optB88-vdW run on zinc-blende InP (space group F-43m) finished: cell volume = 210.6 Å³, number of atoms in the cell = 8, volume per atom = 26.33 Å³
HSE06 hybrid DFT run on Ti₂V₂GeSi (space group P4mm) finished: cell volume = 86.84 Å³, number of formula units Z = 1, volume per atom = 14.47 Å³
r2SCAN meta-GGA run on Ir₁₃Ga₁₂Si₁₆ (space group Pm-3m) finished: cell volume = 620.7 Å³, number of atoms in the cell = 41
PET-MAD-S 1.6 (machine-learned potential) run on W2Ta2Ge3Si5 (space group Pm) finished: cell volume = 173.5 Å³, number of formula units Z = 1
r2SCAN meta-GGA run on BaPd₂InGa (space group P4/nmm) finished: cell volume (10 atoms) = 227.4 Å³
r²SCAN+SOC run on MnP-type PtGe (space group Pnma) finished: cell volume = 131.1 Å³, number of formula units Z = 4, volume per atom = 16.39 Å³
r2SCAN meta-GGA run on Fe₃Mo₃Ge₂ (space group R32) finished: cell volume (hexagonal axes, 24 atoms) = 332.9 Å³
DFT-LDA run on ZrVSiN (space group R3m) finished: cell volume (hexagonal axes, 12 atoms) = 154.8 Å³
PET-MAD-S 1.6 (machine-learned potential) run on Ti4SiPd (space group P-6m2) finished: cell volume = 93.77 Å³, number of atoms in the cell = 6
PET-MAD-S 1.6+D3(BJ) (machine-learned potential) run on C₆H₂Cl₄ (space group P2₁/c) (remark: doubtful: it relaxed to a cell whose proportions differ from the given one's by over 8%) finished: cell volume = 383.0 Å³, number of atoms in the cell = 24
WC run on NbCoC₂ (space group P4/mmm) finished: cell volume = 39.21 Å³, number of atoms in the cell = 4
PET-OMAD-S+D3(BJ) (machine-learned potential) run on In3AlN4 (space group Pmm2) finished: cell volume = 110.6 Å³, number of atoms in the cell = 8
DFT (PBEsol) run on MgZn₃S₂Te₂ (space group R3m) finished: cell volume (hexagonal axes) = 583.7 Å³, number of formula units Z = 3, volume per atom = 24.32 Å³
DFT-LDA run on TaAs₂ (space group P6₄22) finished: cell volume (9 atoms) = 145.7 Å³
DFT-LDA run on ErPt3 (space group Pm-3m) finished: cell volume = 64.28 Å³, number of atoms in the cell = 4
HSE06 hybrid DFT run on ScPdCuZn (space group F-43m) finished: cell volume (16 atoms) = 249.7 Å³, volume per atom = 15.61 Å³
optB88-vdW run on LiThNS (space group R-3m) finished: cell volume (hexagonal axes) = 430.1 Å³, number of formula units Z = 6, volume per atom = 17.92 Å³
r²SCAN+rVV10 run on LiC₃I (space group P3) finished: cell volume (40 atoms) = 682.0 Å³, volume per atom = 17.05 Å³
DFT (PBE) run on GeNbAsO₆ (space group P312) finished: cell volume (9 atoms) = 113.6 Å³
r2SCAN meta-GGA run on tetragonal WO₃ (space group P4/nmm) finished: cell volume = 112.1 Å³, number of atoms in the cell = 8
DFT (PBEsol) run on Si₉C (space group Imm2) finished: cell volume = 354.0 Å³, number of atoms in the cell = 20, volume per atom = 17.70 Å³
r²SCAN+rVV10 run on AgBi₄Cu₃O₄S₄ (space group P-42m) finished: cell volume (16 atoms) = 260.5 Å³
DFT-LDA run on HgTe (space group F-43m) finished: cell volume (8 atoms) = 271.6 Å³
r2SCAN meta-GGA run on ThTc2Ru2B4 (space group P42) finished: cell volume (Z = 2) = 229.7 Å³
MACE-MPA-0 (machine-learned potential) run on Ba₃GeS₂O₃ (space group R3m) finished: cell volume (hexagonal axes, Z = 3) = 668.1 Å³
r²SCAN+rVV10 run on Ag₂ScSbO₅ (space group C2/c) finished: cell volume (72 atoms) = 971.3 Å³
SevenNet-0 (machine-learned potential) run on Bi₂AlRuO₆ (space group R3) finished: cell volume (hexagonal axes, 30 atoms) = 365.6 Å³, volume per atom = 12.19 Å³
PBE+D3(BJ) run on ZrMoS₃Te (space group P3m1) finished: cell volume (6 atoms) = 122.4 Å³
r²SCAN+rVV10 run on Na₂SeO₄ (space group P2₁/c) finished: cell volume (Z = 8) = 654.1 Å³
DFT (PBE) run on ordered Zr₀.₇₅Ti₀.₂₅N (space group Pm-3m) finished: cell volume = 93.76 Å³, number of atoms in the cell = 8
optB88-vdW run on OsTcO₆ (space group P4/mmm) finished: cell volume = 106.8 Å³, number of formula units Z = 1, volume per atom = 13.35 Å³
GFN1-xTB (tight binding) run on Al₆BP₇ (space group R3m) finished: cell volume (hexagonal axes, Z = 3) = 846.6 Å³